DFT results

Task: estimate the HSE06 with spin-orbit coupling result for Pd3Te4 (space group No. 12).
Answer: narrowing of HSE06's band gap by spin-orbit coupling 0.00 eV and band gap by HSE06 without spin-orbit coupling 0.00 eV